DFT results

crystal; space group; theory; remark; result
YCoP (yttrium cobalt phosphide); No. 187; DFT (r2SCAN); -; cell volume V (Z = 1) 50.94 Å³
Pb₃STe₂; No. 139; optB86b-vdW; -; "cell volume V 381.4 Å³; number of formula units Z 2"
NaIrS₂ (sodium iridium sulfide); No. 166; SCAN+rVV10; -; "cell volume V (hexagonal axes) 206.9 Å³; number of formula units Z 3"
zinc blende magnesium selenide; No. 216; hybrid DFT (HSE06); -; "cell volume V 210.0 Å³; number of atoms in the cell 8"
KLuMn₂F₈ (potassium lutetium manganese fluoride); No. 97; PBE+U; -; cell volume V (24 atoms) 345.4 Å³
NiFe₂SnS₆ (nickel iron tin sulfide); No. 164; DFT (r2SCAN); -; "cell volume V (10 atoms) 207.2 Å³; volume per atom 20.72 Å³"
intermetallic FeNi₂Zn; No. 139; DFT (r2SCAN); -; cell volume V (Z = 2) 91.52 Å³
HgCd₂SSe₂; No. 1; DFT (PBEsol); doubtful: it relaxed to a cell whose proportions differ from the given one's by over 8%; "cell volume V 162.9 Å³; number of formula units Z 1"
Ca₂OF₂; No. 164; SevenNet-l3i5 (machine-learned potential); -; cell volume V (Z = 1) 70.08 Å³
InCu₃O₂ (indium copper oxide); No. 166; CHGNet 0.3.0 (machine-learned potential); -; "cell volume V (hexagonal axes) 266.3 Å³; number of formula units Z 3"
ScIn₃O₆ (scandium indium oxide); No. 146; SevenNet-0 (machine-learned potential); -; "cell volume V (hexagonal axes, 30 atoms) 389.2 Å³; volume per atom 12.97 Å³"
intermetallic Zr₄AgZn; No. 123; SevenNet-0 (machine-learned potential); -; cell volume V (6 atoms) 127.9 Å³
intermetallic Mo₇Ir; No. 139; DFT (PBEsol); -; cell volume V (Z = 2) 243.0 Å³
Gd₆As₂PSb₃; No. 12; HSE12; -; "cell volume V 664.1 Å³; number of atoms in the cell 24"
CsRbLi₂I₄ (cesium rubidium lithium iodide); No. 44; MACE-MPA-0 (machine-learned potential); -; "cell volume V 686.6 Å³; number of formula units Z 2"
intermetallic Ti₂TaAu; No. 123; DFT (r2SCAN); -; "cell volume V 68.00 Å³; number of atoms in the cell 4"
intermetallic Pd₄InGaAl₄; No. 12; hybrid DFT (HSE06); -; "cell volume V 334.8 Å³; number of formula units Z 2; volume per atom 16.74 Å³"
Sr2Ca6Mn7TiO24; P1; r2SCAN+U; -; "cell volume V (40 atoms) 424.4 Å³; volume per atom 10.61 Å³"
AlB₂N₃; No. 164; r2SCAN+rVV10; -; "cell volume V 131.5 Å³; number of formula units Z 2; volume per atom 10.96 Å³"
Si₂GeC; No. 115; DFT (PBEsol); -; "cell volume V 59.68 Å³; number of atoms in the cell 4; volume per atom 14.92 Å³"
NaCl3; Pm-3n; DFT (r2SCAN); -; "cell volume V 162.8 Å³; number of atoms in the cell 8"
NaTl-type LiIn; -; hybrid DFT (HSE06); -; "cell volume V 316.6 Å³; number of atoms in the cell 16"
intermetallic SrAu₂AlSn; No. 44; DFT (r2SCAN); -; "cell volume V (10 atoms) 234.3 Å³; volume per atom 23.43 Å³"
Na3HF2; P-3m1; DFT (LDA); -; "cell volume V 71.67 Å³; number of formula units Z 1"
SrW₂O₆ (strontium tungsten oxide); No. 12; DFT (r2SCAN); -; "cell volume V (Z = 2) 252.2 Å³; volume per atom 14.01 Å³"
intermetallic Co₅PdCu₂; No. 160; SevenNet-l3i5 (machine-learned potential); -; cell volume V (hexagonal axes, Z = 3) 283.5 Å³
Zn₄SnGeSi₂O₁₂; No. 146; rigid-ion Morse (force field); -; "cell volume V (hexagonal axes) 591.3 Å³; number of atoms in the cell 60; volume per atom 9.855 Å³"
Ce2MgSn2; P4/mbm; DFT (r2SCAN); -; "cell volume V 290.3 Å³; number of formula units Z 2"
Ba₆AsSe₃S₂; No. 12; r2SCAN+rVV10; -; cell volume V (24 atoms) 845.3 Å³
BiInAs2; R3m; r2SCAN+rVV10; -; "cell volume V (hexagonal axes) 297.3 Å³; number of formula units Z 3; volume per atom 24.77 Å³"
eulytine (bismuth orthosilicate); -; DFT (r2SCAN); -; cell volume V (Z = 4) 1097 Å³
CrBe4Al; P-3m1; DFT (r2SCAN); -; "cell volume V (Z = 2) 117.0 Å³; volume per atom 9.750 Å³"